DFT results

Compound & Space group & Method & Result \\
\hline
SnZrO$_{4}$ & Cmmm & PET-OMat-S+D3(BJ) (machine-learned potential) & volume of the unit cell (Z = 2) 152.4 Å³ \\
Zn$_{3}$Cs$_{2}$N$_{2}$S & P6/mmm & PET-OMat-S (machine-learned potential) & volume of the unit cell (Z = 1) 245.5 Å³ \\